{"formula": "a-Si–O (33.3 at.% Si and 66.7 at.% O)", "case": "Fe substitutional on Si, mean of the individual site values", "xc": "r2SCAN", "remark": "the same calculation in HSE06 failed its lab check; a learned potential made the glass", "E(0/+1) - E_VBM [eV]": 0.32, "E(−1/0) - E_VBM [eV]": 2.19, "E(−2/−1) - E_VBM [eV]": 6.34}
{"formula": "Sr2InTaO6", "sg": "I4/m", "case": "Mg on In's site", "xc": "HSE06", "remark": "The perfect crystal gains by a distortion that a defect or a carrier set off in another calculation, so it is probably unstable at 0 K, and these numbers are for the undistorted form", "E(−1/+1) - E_VBM [eV]": 0.91, "E_CBM - E(−1/+1) [eV]": 4.99}